Calculated properties

| Formula | Symmetry | Theory | Result |
|---|---|---|---|
| BaAcF<sub>5</sub> | C2/c | DFT (r2SCAN) | conventional cell volume (28 atoms) 487.5 Å³ |
| Mg<sub>4</sub>TaNbN<sub>6</sub> | Cm | DFT (r2SCAN) | unit-cell volume 315.9 Å³; number of atoms in the cell 24 |